Computed values

[r2SCAN+rVV10] Fm-3m CoSi2(111) on P4_2/mnm MoO2(101): work of interfacial separation = 1.97 J m⁻², minimum interfacial distance = 1.68 Å
[r2SCAN+rVV10] P2_13 CoSi(110) on F-43m AlSb(110) (remark: this method failed a lab check: work of separation): work of interfacial separation = 1.67 J m⁻²
[r2SCAN+rVV10] R-3m Bi4Se3(0001) on I4/mmm In(101): work of interfacial separation = 0.61 J m⁻², minimum interfacial distance = 3.13 Å, Φ(Bi4Se3) − Φ(In) = 0.58 eV
[r2SCAN+rVV10] Pm-3m YZn(100) on Fm-3m LiH(100) (remark: this method failed a lab check: work of separation): work of interfacial separation = 0.69 J m⁻²
[r2SCAN+rVV10] CuAu(101)/HfGeO4(001) interface (remark: this method failed a lab check: a work of adhesion's change between two substrates): work of separation (WoS) = 0.73 J m⁻², work of adhesion (capped at twice the metal surface energy) = 0.73 J m⁻², Young contact angle θ_Y = 119 deg
[r2SCAN+rVV10] P6_3/mmc Ti(0001) on P6_3/mmc MoSe2(0001) (remark: this method failed a lab check: work of separation): work of interfacial separation = 1.77 J m⁻²
[r2SCAN+rVV10] P-3m1 Sc2C(0001) on P-1 Ca2V2O7(001) (remark: this method failed a lab check: work of separation): work of interfacial separation = 3.19 J m⁻²
[r2SCAN+rVV10] F-43m InSb(111)A on Fm-3m HfO2(111): work of interfacial separation = 0.415 J m⁻², minimum interfacial distance = 2.39 Å
[r2SCAN+rVV10] Ca(001) on Mo2C(111) (ζ-Fe2N structure): work of separation (WoS) = 2.23 J m⁻², work of adhesion (capped at twice the metal surface energy) = 1.10 J m⁻², Young contact angle θ_Y = 0 deg, vertical distance across the interface = 1.55 Å
[r2SCAN+rVV10] Al(001) on Ti-ended Ti2AlC(0001) (211 MAX structure) (remark: this method failed its lab check): work of separation (WoS) = 4.06 J m⁻², work of adhesion (capped at twice the metal surface energy) = 2.39 J m⁻², Young contact angle θ_Y = 0 deg
[r2SCAN+rVV10] K(110)/B-terminated ScB2(11−21) interface: work of separation (WoS) = 1.28 J m⁻², work of adhesion (capped at twice the metal surface energy) = 0.26 J m⁻², Young contact angle θ_Y = 0 deg, vertical distance across the interface = 1.94 Å
[r2SCAN+rVV10] I4/mcm Ir3Si(001) on Fm-3m Th(100): work of interfacial separation = 5.05 J m⁻², minimum interfacial distance = 2.78 Å, Φ(Ir3Si) − Φ(Th) = 1.90 eV